crystal & space group & functional & remark & result \\
\hline
tetragonal Rb-Mg-Bi compound RbMgBi & P4/nmm & BLYP & - & unit cell volume (6 atoms) 234.3 Å³ \\
rhombohedral molybdenum tungsten silicide (Mo$_{3}$W$_{3}$Si$_{2}$) & R32 & HSEsol+SOC & - & unit cell volume (hexagonal axes) 343.5 Å³; number of formula units Z 3; volume per atom 14.31 Å³ \\
rhombohedral Na$_{2}$TeCl$_{3}$Br$_{3}$ & R3m & DFT-PBEsol & doubtful & unit cell volume (hexagonal axes, Z = 3) 840.7 Å³ \\
monoclinic Hg$_{3}$RhSe$_{2}$F$_{5}$ & Cm & r²SCAN+D4 & - & unit cell volume (Z = 2) 446.4 Å³; volume per atom 20.29 Å³ \\
tetragonal Hf$_{4}$VC$_{2}$N$_{3}$ & I4mm & DFT-r2SCAN & - & unit cell volume (20 atoms) 226.6 Å³ \\
MnCu2Ga & P4/mmm & DFT-HSE06 & not the ground state; doubtful: it relaxed to a cell whose proportions differ from the given one's by over 8% & unit cell volume 55.66 Å³; number of atoms in the cell 4 \\
hexagonal Y$_{4}$As$_{2}$Se$_{3}$ & P-6m2 & DFT-PBEsol & - & unit cell volume 239.5 Å³; number of atoms in the cell 9 \\
orthorhombic Er-Cr-Sn compound ErCr$_{6}$Sn$_{6}$ & Cmmm & DFT-PBE & - & unit cell volume (Z = 2) 486.2 Å³ \\
monoclinic TaMo$_{2}$Se$_{3}$S$_{3}$ & Cm & r²SCAN+D3(BJ) & - & unit cell volume (Z = 2) 354.5 Å³ \\
cubic sodium iodide (NaI) & Fm-3m & DFT (LDA) & - & unit cell volume 246.0 Å³; number of atoms in the cell 8 \\
Ag2MgGeTe4 & I-42m & r²SCAN+rVV10 & - & unit cell volume (16 atoms) 503.2 Å³ \\
tetragonal tantalum molybdenum vanadium carbide (Ta$_{3}$MoV$_{2}$C$_{6}$) & P4mm & DFT-PBEsol & - & unit cell volume (Z = 1) 122.2 Å³ \\
ferroselite (FeSe$_{2}$) & - & PET-OMAD-S (machine-learned potential) & - & unit cell volume 95.31 Å³; number of formula units Z 2; volume per atom 15.88 Å³ \\
Mo3S3Se2Te & P3m1 & rVV10 & - & unit cell volume 185.7 Å³; number of formula units Z 1 \\
tetragonal hafnium zirconium niobium oxide (Hf$_{2}$ZrNbO$_{8}$) & P-42m & DFT-PBEsol & - & unit cell volume (Z = 1) 129.2 Å³; volume per atom 10.77 Å³ \\
trigonal Re$_{2}$S$_{3}$Te & P3m1 & DFT (LDA) & - & unit cell volume 110.6 Å³; number of formula units Z 1 \\
BaPdZnGe2 & I-4m2 & DFT-r2SCAN & - & unit cell volume (10 atoms) 213.4 Å³; volume per atom 21.34 Å³ \\
monoclinic ordered YSc$_{0.5}$Ga$_{0.5}$N$_{2}$ & Cm & DFT-PBEsol & - & unit cell volume 201.1 Å³; number of atoms in the cell 16 \\
tetragonal ordered In$_{0.8}$Al$_{0.2}$Bi & I-4 & SevenNet-0 (machine-learned potential) & - & unit cell volume (20 atoms) 782.9 Å³ \\
trigonal Ir-Ni-Cu compound Ir$_{4}$NiCu & P3m1 & TM & doubtful: the cell isn't fully relaxed & unit cell volume (6 atoms) 79.51 Å³ \\
monoclinic thallium mercury cadmium telluride (Tl$_{2}$Hg$_{2}$CdTe$_{4}$) & Cc & DFT-PBEsol & - & unit cell volume 1131 Å³; number of atoms in the cell 36 \\
hexagonal zirconium oxide (Zr$_{3}$O) & P6$_{2}$22 & DFT-r2SCAN & - & unit cell volume (12 atoms) 215.6 Å³ \\
tetragonal Sc-Co compound Sc$_{2}$Co & I4/mcm & DFT-HSE06 & - & unit cell volume 242.9 Å³; number of formula units Z 4 \\
alpha-Ti & P6$_{3}$/mmc & DFT (LDA) & - & unit cell volume (2 atoms) 32.08 Å³ \\